Crystal; Space group; Theory; Result
ordered Ba₀.₅Ca₀.₅S; Fd3̄m; r²SCAN; cell volume V (64 atoms) 1784 Å³
AgCd₂AlO₄; I4̄2m; PBEsol; "cell volume 227.1 Å³; number of formula units Z 2"